| compound | space group | case | theory | remark | result |
|---|---|---|---|---|---|
| Zr-Au-In compound ZrAu6In | C2/m | - | r2SCAN | - | volume per atom 18 Å3/atom |
| cadmium scandium oxide (CdSc2O4) | Fd-3m | - | DD-RSH-CAM with spin-orbit coupling | - | computed DD-RSH-CAM Eg(min. direct) − Eg(fundamental) 0.00 eV |
| iron silicide (FeSi2) | Cmce | substitutional Br on the Fe site (site 2 of 2), sublattice concentration 1/16 | PBEsol | - | net spin magnetisation per cell 0.906 μ_B; maximum spin magnetic moment on a single atom 0.193 μ_B |
| chromium vanadium oxide (CrVO3) | R-3 | - | r2SCAN+U and HSE06 | - | electronic dielectric constant 5.58; ionic dielectric constant 7.28; refr. index 2.36; birefringence Δn 0.059; reflectance in the transparent region below the gap 0.164; optical polarizability 7.17 Å³ per formula unit |
| zirconium oxide (ZrO2) | Pca21 | Ti interstitial defect | HSE06 | further charges may be stable | trap level Et − Ev (+1/0) 4.32 eV; donor ionization energy (+1/0) 1.18 eV |
| palladium bismuth selenide (Pd8Bi2Se) | C2/m | - | r2SCAN | - | 4p orbital population per Se atom (occupied states) 4.2; selenium 4p band centre (filled states only, Fermi level at zero) -5.61 eV |
| Si22.2P5.1Ca3.4Y3.4O65.8 glass | - | - | r2SCAN+rVV10 | a learned potential made the glass | average Ca Born effective charge Z* 2.39 e; average O Born effective charge Z* -1.68 e; average P Born effective charge Z* 3.46 e; average Si Born effective charge Z* 3.24 e; average Y Born effective charge Z* 3.56 e |
| Ho(OH)3 | P63/m | (10-10) surface, ending in O over 2 H, from the bulk band edges | r2SCAN | 4f levels left out | E_vac − E_VBM 5.8 eV |